Computed values

Co₄C [Pm-3m] by optB88-vdW -> total magnetic moment 5.26 μB per formula unit
YSc₂In [P4/mmm] by r2SCAN -> net magnetic moment 1.8 μB per formula unit
BaTi(PO4)2 [C2/m] by r2SCAN -> total magnetic moment 0.00 μB per formula unit
Mo₂ReS₆ [P3m1] by PBE -> net magnetic moment 0.47 μB/formula unit
TiNbCoSi₂ [I-4m2] by TM (remark: another spin order may be lower) -> total magnetic moment 2.01 μB per formula unit
Fe3AuN [Pm-3m] by PBEsol -> magnetic moment 7.13 μB/formula unit
YMnSiN [P4/nmm] by LDA (remark: other calculations of this phase find no net moment) -> magnetic moment 1.34 μB per formula unit
Cs₁₆Ag₇Bi₈RhCl₄₈ [Fm-3m] by HSEsol (remark: the magnetic order is undecided) -> magnetic moment 2.00 μB/formula unit
ZrFe₂Al [Immm] by OFR2 (remark: another spin order may be lower) -> total magnetic moment per formula unit 0.88 μ_B
NaCrGe₂O₆ [C2/c] by r2SCAN+U (remark: the magnetic order is undecided) -> magnetic moment per formula unit 3.0 μB
PrCuO3 [R-3c] by SOGGA (remark: other calculations of this phase find no net moment) -> total magnetic moment per formula unit 1.51 μB
Na₃OF [Pnma] by r2SCAN -> magnetic moment 0.00 μB per formula unit
monoclinic ScOF by HSE06 -> magnetic moment 0.00 μB per formula unit
MgZn7Se8 [F-43m] by r2SCANh -> net magnetic moment 0.00 μB per formula unit
V₂CrGaO₆ [R3] by LDA (remark: other calculations of this phase find no net moment) -> magnetic moment per formula unit 1.00 μB
Ni₉Pd₂Pt [P4/mmm] by r2SCAN -> total magnetic moment per formula unit 8.36 μB